| crystal | space group | functional | result |
|---|---|---|---|
| SnGe3Se4 | R3m | SevenNet-l3i5 (machine-learned potential) | unit cell volume (hexagonal axes, 24 atoms) 613.3 Å³ |
| Mo3B | Cmcm | PET-OMat-S (machine-learned potential) | unit cell volume (Z = 4) 211.8 Å³ |
| rhombohedral Gd2O5Zn2 | R-3m, #166 | r²SCAN | unit cell volume (hexagonal axes, 27 atoms) 437.7 Å³ |
| triclinic AuGaTiZn | P-1, #2 | HSE | unit cell volume (4 atoms) 63.15 Å³ |
| Ta5Nb3Mn4In4 | I4mm | GGA-PBEsol | unit cell volume 530.9 Å³; number of atoms in the cell 32 |
| tetragonal Co2Si2Zr | I4/mmm, #139 | GGA-PBEsol | unit cell volume (Z = 2) 131.5 Å³ |
| monoclinic Al2Se3 | Cc, #9 | r²SCAN+rVV10 | unit cell volume (Z = 4) 496.0 Å³ |
| cubic Be3MgTe4 | P-43m, #215 | r²SCAN+rVV10 | unit cell volume 200.5 Å³; number of atoms in the cell 8; volume per atom 25.06 Å³ |
| Ag5In | P4/mmm | OFR2 | unit cell volume 106.4 Å³; number of formula units Z 1 |
| monoclinic BKS4U | P2_1/m, #11 | r²SCAN | unit cell volume 315.3 Å³; number of formula units Z 2 |
| trigonal CdS2Zn | P3m1, #156 | GGA-PBE | unit cell volume 92.24 Å³; number of formula units Z 1 |
| orthorhombic CrIr2Ru4Ti | Cmmm, #65 | r²SCAN | unit cell volume (Z = 2) 218.9 Å³; volume per atom 13.68 Å³ |
| Au3Cu5Sb8 | P-3m1 | vdW-DF-cx | unit cell volume (16 atoms) 338.8 Å³ |
| trigonal Cd3S2Te4Zn3 | P3m1, #156 | SCAN+rVV10 | unit cell volume 335.1 Å³; number of formula units Z 1; volume per atom 27.93 Å³ |
| orthorhombic CuNaS4Y2 | Cmcm, #63 | GGA-PBEsol | unit cell volume 668.7 Å³; number of formula units Z 4; volume per atom 20.90 Å³ |
| W2V2SSe7 | P3m1 | r²SCAN+D3(BJ) | unit cell volume 240.7 Å³; number of formula units Z 1 |